P63/mmc Zn(0001) on Pmc21 AlInN2(110) [wurtzite (10-10)]; r²SCAN+rVV10 with HSE06 band edges (remark: this method failed a lab check: a barrier's change between two metals on one substrate); electron barrier: 0.332 eV; hole barrier: 2.18 eV